compound, space group, method, result
rhombohedral Ba₂CuAg, R3m, DFT-LDA, "cell volume (hexagonal axes, Z = 3) 417.8 Å³"
monoclinic Y₃Sc₅C₂N₂S₄, Cm, HSE, cell volume (Z = 2) 512.2 Å³
trigonal Ga₃Al₅N₇As, P3m1, r²SCAN, cell volume 198.5 Å³; number of formula units Z 1
orthorhombic Ca₂Pt₂Sn, Immm, GGA-PBEsol, cell volume 220.9 Å³; number of atoms in the cell 10; volume per atom 22.09 Å³
trigonal NaYZn₂S₄, P3̄m1, r2SCAN+rVV10, cell volume (8 atoms) 168.4 Å³
trigonal Mo₃SnS₆Se₂, P3m1, rVV10, cell volume (12 atoms) 243.7 Å³
BaLa3Au4, Pm, r²SCAN, cell volume 230.2 Å³; number of atoms in the cell 8; volume per atom 28.78 Å³
trigonal Sn₄GePb₃, P3m1, GGA-PBEsol, cell volume 283.9 Å³; number of formula units Z 1